Simulation summary

Q: What does HSE06 hybrid DFT give for ZnCN₂ [R3̄m]?
A: The unit cell volume (hexagonal axes) is 129.1 Å³ and the number of atoms in the cell is 12.

Task: estimate the DFT (PBEsol) result for HfSiO4 [Cmmm].
Answer: volume of the conventional unit cell (Z = 2) 122.9 Å³

Q: What does r2SCAN meta-GGA give for the actinium tin telluride Ac₂SnTe [I4₁/amd]?
A: The unit cell volume (16 atoms) is 631.7 Å³ and the volume per atom is 39.48 Å³.

Q: What does r2SCAN meta-GGA give for RaBi2F12 [P1]?
A: The cell volume V is 253.4 Å³ and the number of atoms in the cell is 15.

Task: estimate the r2SCAN meta-GGA result for In3AlNSb3 [Amm2].
Answer: unit cell volume 449.2 Å³ and number of atoms in the cell 16

Q: What does r2SCAN meta-GGA give for the thorium titanium nitride ThTi₂N₄ [Pnma]?
A: The unit cell volume (Z = 4) is 330.4 Å³.

Q: What does PET-OMat-S (machine-learned potential) give for ordered Mg₀.₂₅Hg₀.₇₅S₀.₂₅Te₀.₇₅ [Amm2]?
A: The volume of the unit cell is 539.0 Å³, the number of atoms in the cell is 16 and the volume per atom is 33.68 Å³.

Q: What does r²SCAN+rVV10 give for HgCdGeSe₄ [I4̄]?
A: The unit-cell volume is 370.0 Å³, the number of formula units Z is 2 and the volume per atom is 26.43 Å³.